Calculated properties

a-Sn13Sb8Te79
functional: r2SCAN+rVV10
remark: a learned potential made the glass; this method failed its lab check; its conductivities tend to be low
κ_AF at 600 K: 0.164 W/mK

KCuF4 [P21/c, monoclinic]
functional: r²SCAN
hole effective mass along the b axis: 0.96 m_0
hole effective mass along the c axis: 5.4 m_0
m_h* normal to the bc plane: 48 m_0

hexagonal HfRuP, (10-10) surface, terminated by a half-occupied layer of Ru over HfRuP
functional: r²SCAN
vacuum work function: 4.34 eV

Bi6GeSe10 [R-3m, rhombohedral], n-type carriers
functional: r2SCAN+SOC
remark: The undoped crystal's own electrons and holes change the coefficient by 10 μV/K or more up to 10¹⁸ per cm³ at 300 K, up to 10¹⁹ at 600 K and up to 10¹⁹ at 900 K, and the second set's often at heavier doping and lower temperature too. Those values hang on the gap, and on giving electrons and holes the same relaxation time. r2SCAN usually makes a gap too narrow. HSE06 gives these bands a gap of 0.18 eV
Seebeck coefficient S at T = 300 K and doping concentration 1e+18 cm⁻³: -202 uV/K
Seebeck coefficient S at T = 300 K and doping concentration 1e+19 cm⁻³: -100 uV/K
Seebeck coefficient S at T = 300 K and doping concentration 1e+20 cm⁻³: -43 uV/K

Mo(110) on a TiO2(001) (brookite type) substrate
functional: r2SCAN+rVV10
remark: this method failed a lab check: a work of adhesion's change between two substrates
ideal work of separation: 2.22 J/m^2
effective work of adhesion min(W_sep, 2γ_metal): 2.22 J/m^2
contact angle: 110 degrees

MgCuAs [Pnma]
functional: r²SCAN
theoretical widest band gap in the vicinity of the Fermi level: 0.260 eV
theoretical highest occupied to lowest unoccupied eigenvalue gap: 0.260 eV

CdZn7O8 [P3m1, trigonal], (11-20) in-plane biaxial strain of +1%
functional: PBEsol+D3
theoretical direct gap E_g,dir: 0.260 eV

Co3WN5 [P3m1, trigonal]
functional: r²SCAN
average volume per atom: 10.3 Å³ per atom

B20 chromium monosilicide, neutral missing Cr atom, Cr-rich chemical potentials
functional: r²SCAN
formation energy E_f: 1.60 eV

Ag(AsF6)F [Pnma, orthorhombic]
functional: r²SCAN
VB1–VB2 splitting in the spin channel of the VBM: 0.00 eV

Mn2Bi3 [R-3c, rhombohedral]
functional: GGA-PBEsol
lowest optical-branch frequency at the BZ center (negative for an imaginary mode): 32.78 1/cm

SrCu9Sn4 [I4/mcm, tetragonal]
functional: r²SCAN
N(E_F) with SOC: 0.19 per eV per atom

Y2V2Co15 [R-3m]
functional: r2SCAN+SOC
μ₀M_spin: 1.08 T

Bi2TeS2 [R3m, rhombohedral], missing Te atom
functional: r2SCAN+rVV10 with HSE06 band edges
remark: further charges may be stable
(+2/0) defect level above the top of the valence band: 0.75 eV
(+2/0) defect level below the bottom of the conduction band: 0.40 eV

CaIr2Al9 [P6/mmm, hexagonal]
functional: r²SCAN
plasma energy ħω_p: 3.55 eV
rms electron group velocity at E_F: 7.96 ×10⁵ m/s
product of resistivity and mean free path: 32.3 ×10⁻¹⁶ Ω m²
minimum plasma frequency: 3.33 eV
maximum plasma energy ħω_p: 3.96 eV
ρλ product along the best axis: 28.0 ×10⁻¹⁶ Ω m²

Sr2YNbO6 [P21/c]
functional: r²SCAN
net spin moment: 0.00 Bohr magnetons per atom